| formula | symmetry | system | functional | remark | result |
|---|---|---|---|---|---|
| Ti₂Tb₂O₅S₂ | I4/mmm | nitrogen at the oxygen position (NO), Wyckoff position 8g (0, 0.5, 0.1) | r2SCAN with HSE06 band edges | further charges may be stable; 4f levels left out | transition level above valence band (0/-1) 0.10 eV; transition level below conduction band (0/-1) 1.80 eV |
| Bi₃AcS₆ | P2₁/m | interstitial bismuth (Biᵢ) | HSE06 | further charges may be stable | transition level above valence band (+3/+1) 1.53 eV; transition level below conduction band (+3/+1) 0.51 eV; transition level above valence band (+1/0) 2.04 eV; transition level below conduction band (+1/0) 0.00 eV |
| SnZn₂Se₄ | I4̄ | selenium-on-zinc antisite defect (SeZn), 2c site (0, 0.5, 0.25) | DD-RSH-CAM | - | transition level above valence band (+2/+1) 0.37 eV; transition level below conduction band (+2/+1) 1.77 eV; transition level above valence band (+1/0) 0.78 eV; transition level below conduction band (+1/0) 1.36 eV; transition level above valence band (0/-1) 1.76 eV; transition level below conduction band (0/-1) 0.38 eV |
| lanthanum zirconate pyrochlore | - | nitrogen at the oxygen position (NO), 48f (0.42, 0.12, 0.12) | r2SCAN with HSE06 band edges | - | transition level above valence band (+3/+2) 1.75 eV; transition level below conduction band (+3/+2) 3.85 eV |
| alpha-quartz SiO2 | P3221 | C on O's site next to S on O's site | PBE0 | C_O–S_O(-1) has rearranged away from the named sites; C_O–S_O(-2) has rearranged away from the named sites | transition level above valence band (-1/-2) 5.52 eV |
| Mg₃CaGeN₄ | Cm | lithium at the calcium position (LiCa) | HSE06 | further charges may be stable | transition level above valence band (0/-1) 0.47 eV; transition level below conduction band (0/-1) 1.85 eV |
| rocksalt strontium telluride | Fm3̄m | oxygen at the tellurium position (OTe) | DD-RSH-CAM | further charges may be stable | transition level above valence band (+2/0) 0.30 eV; transition level below conduction band (+2/0) 2.61 eV |
| trigonal antimony triiodide | - | chromium at the antimony position (CrSb) | DD-RSH-CAM | - | transition level above valence band (0/-1) 0.74 eV; transition level below conduction band (0/-1) 2.19 eV |
| AgCuAl2Te4 | I-4 | interstitial H | HSE06 | - | transition level above valence band (+1/-1) 0.67 eV; transition level below conduction band (+1/-1) 1.45 eV |
| MgAl2O4 | Cmcm | Mg on Al's site | DD-RSH-CAM | further charges may be stable | transition level above valence band (0/-1) 1.98 eV; transition level below conduction band (0/-1) 7.11 eV |
| amorphous O₆₀La₂₀Al₂₀ | - | carbon at an interstitial site (Cᵢ), arithmetic mean over sites | HSE06 | this method failed its lab check; a learned potential made the glass | transition level above valence band (+2/-1) 3.57 eV; transition level below conduction band (+2/-1) 1.70 eV; transition level above valence band (-1/-4) 3.95 eV; transition level below conduction band (-1/-4) 1.32 eV; transition level above valence band (+2/-4) 3.76 eV; transition level below conduction band (+2/-4) 1.51 eV |
| kappa-alumina | - | vacancy on the oxygen sublattice (VO), 4a site at (0.02, 0.17, 0.14) | HSE06 | - | transition level above valence band (+2/+1) 3.08 eV; transition level below conduction band (+2/+1) 3.92 eV; transition level above valence band (+1/0) 3.27 eV; transition level below conduction band (+1/0) 3.73 eV; transition level above valence band (0/-1) 6.55 eV; transition level below conduction band (0/-1) 0.45 eV |
| AlGaSb₂ | I4̄2d | interstitial aluminum (Alᵢ) | r2SCAN+rVV10 with HSE06 band edges | - | transition level above valence band (+1/0) 1.40 eV; transition level below conduction band (+1/0) 0.01 eV |
| chalcopyrite zinc tin nitride | - | vacancy on the zinc sublattice (VZn) | r2SCAN with HSE06 band edges | further charges may be stable | transition level above valence band (+2/-2) 0.99 eV; transition level below conduction band (+2/-2) 0.18 eV |
| 2H-MoS2 | P63/mmc | N on S's site next to a vacancy of Mo | HSE06 | N_S–v_Mo(-1) can rearrange into a lower defect; N_S–v_Mo can rearrange into a lower defect | transition level above valence band (0/-1) 0.29 eV; transition level below conduction band (0/-1) 1.14 eV |
| Cu2MoO4 | Fddd | Nb on Mo's site | HSE06 | further charges may be stable | transition level above valence band (0/-1) 0.51 eV; transition level below conduction band (0/-1) 2.02 eV |